Simulation summary

According to PET-OMat-S (machine-learned potential), Ta4CoSi (I422) has a volume of the unit cell of 190.9 Å³ and a number of formula units Z of 2.
According to rigid-ion Morse (force field), orthorhombic tridymite (SiO₂) (C222₁, no. 20) has a unit cell volume (Z = 8) of 364.2 Å³.
At the MACE-MPA-0 (machine-learned potential) level, tetragonal PtTiCaSrO₆ (I-4, no. 82) shows a volume of the conventional unit cell (Z = 2) of 243.5 Å³ and a volume per atom of 12.18 Å³.
At the PET-OMat-S+D3(BJ) (machine-learned potential) level, C10H8N2S2 (P21/c) shows a conventional cell volume of 458.7 Å³ and a number of atoms in the cell of 44.
At the r2SCAN level, TaNiPt2 (I4/mmm) shows a unit cell volume (8 atoms) of 115.8 Å³.
According to PBEsol+U, orthorhombic V₂NbTaO₁₀ (Amm2, no. 38) has a unit cell volume of 432.4 Å³, a number of atoms in the cell of 28 and a volume per atom of 15.44 Å³.
At the r2SCAN level, K2NiF4-type Ca2GeO4 (I4/mmm) shows a cell volume V of 164.0 Å³ and a number of formula units Z of 2.
At the r2SCAN level, rhombohedral HfSeI₂ (R3m, no. 160) shows a conventional cell volume (hexagonal axes, 12 atoms) of 433.9 Å³.
According to r2SCAN, monoclinic Pb₅GeSi₂ (Cm, no. 8) has a unit cell volume (Z = 2) of 531.9 Å³.
According to MACE-MPA-0 (machine-learned potential), cubic Ru₃CoSi₈ (Pm-3m, no. 221) has a cell volume V of 175.4 Å³ and a number of formula units Z of 1.
At the SevenNet-l3i5 (machine-learned potential) level, NaLiSe (F-43m) shows a unit cell volume (12 atoms) of 273.3 Å³ and a volume per atom of 22.77 Å³.
According to PBEsol, orthorhombic TiNa₂K₂Te₄ (C222, no. 21) has a conventional cell volume (18 atoms) of 703.4 Å³ and a volume per atom of 39.08 Å³.
At the r2SCAN+rVV10 level, monoclinic HfMn₂Se₄ (C2/c, no. 15) shows a volume of the conventional unit cell (28 atoms) of 622.2 Å³.
At the r2SCAN level, orthorhombic Be₆Ir₅Li (Immm, no. 71) shows a unit cell volume (Z = 2) of 256.3 Å³ and a volume per atom of 10.68 Å³.
According to SevenNet-0 (machine-learned potential), monoclinic Cu₄AgCo₃ (Cm, no. 8) has a volume of the conventional unit cell of 197.7 Å³ and a number of atoms in the cell of 16.
At the PET-OMat-S (machine-learned potential) level, orthorhombic NbHfN₂ (Pmmn, no. 59) shows a unit cell volume of 91.43 Å³, a number of formula units Z of 2 and a volume per atom of 11.43 Å³.